BeCN2 in I-4m2, No. 119; PET-OMat-S (machine-learned potential); volume of the unit cell: 76.92 Å³; number of atoms in the cell: 8; volume per atom: 9.615 Å³